Simulation summary

## hafnium disulphide [R-3m, No. 166]
SevenNet-l3i5+D3(BJ) (machine-learned potential) results
unit cell volume (hexagonal axes): 198.6 Å³
number of formula units Z: 3